Calculated properties

We ran DFT (r2SCAN) on RbMgAlF$_6$ (Imma) and found that its hole mass (along b) is 4.0 m_e, its hole mass (along c) is 17 m_e and its hole mass (along a) is 30 m_e. When CaSmCuO3Cl (P4/nmm) is calculated with DFT (r2SCAN), the hole mass (in the ab plane) is 0.36 m_e. When KScSe$_2$ (R$\bar{3}$m) is calculated with r2SCAN+rVV10, the hole mass (in the ab plane) is 0.42 m_e and the hole mass (along c) is 3.4 m_e. We ran r2SCAN+rVV10 on K$_2$Li$_2$ThTe$_4$ (C2/m) and found that its hole mass (along b) is 0.69 m_e, its hole mass (at 20° from [10−1]) is 1.1 m_e and its hole mass (at 19° from [101]) is 1.9 m_e. When C$_4$H$_{10}$Bi (P2$_1$/c) is calculated with r2SCAN+rVV10, the hole mass (at 2° from c) is 0.99 m_e, the hole mass (along b) is 1.4 m_e and the hole mass (at 2° from the normal to the bc plane) is 22 m_e. When Cs2CeAg2Se4 (C2/m, no. 12) is calculated with r2SCAN+rVV10, the hole mass (along b) is 0.50 m_e and the hole mass (along a) is 5.4 m_e. When BaCa$_2$MgSe$_4$ (Cmcm) is calculated with r2SCAN+rVV10, the hole mass (along c) is 0.36 m_e, the hole mass (along a) is 1.8 m_e and the hole mass (along b) is 2.4 m_e. When molybdenum tribromide (P6$_3$/mcm) is calculated with r2SCAN+U+rVV10, the hole mass (in the ab plane) is 4.5 m_e and the hole mass (along c) is 2.5 m_e. We ran r2SCAN+U on Li4FeRuO6 (C2) and found that its hole mass (at 13° from [10−1]) is 3.6 m_e, its hole mass (at 13° from [101]) is 5.2 m_e and its hole mass (along b) is 24 m_e. We ran DFT (r2SCAN) on Ag$_3$SbS$_4$ (I$\bar{4}$2m) and found that its hole mass (in the ab plane) is 0.99 m_e and its hole mass (along c) is 0.76 m_e. When In$_2$NpCl$_6$ (P4$_2$/mnm) is calculated with r2SCAN+rVV10, the hole mass (in the ab plane) is 1.5 m_e and the hole mass (along c) is 0.59 m_e. When C10H12Co2N2O10 (P21/c) is calculated with r2SCAN+rVV10, the hole mass (along c) is 22 m_e. We ran r2SCAN+rVV10 on Cs$_2$Y$_2$PaS$_6$ (C2/m) and found that its hole mass (along a) is 33 m_e. When AuSbSe$_3$ (C2/m) is calculated with r2SCAN+rVV10, the hole mass (at 9° from c) is 0.23 m_e, the hole mass (along b) is 0.60 m_e and the hole mass (at 9° from the normal to the bc plane) is 1.4 m_e. When platinum dioxide (Cmce) is calculated with r2SCAN+rVV10, the hole mass (along b) is 3.0 m_e, the hole mass (along a) is 3.0 m_e and the hole mass (along c) is 45 m_e. When MgCdIn$_2$Cl$_6$ (P4mm) is calculated with r2SCAN+rVV10, the hole mass (in the ab plane) is 1.1 m_e and the hole mass (along c) is 2.9 m_e.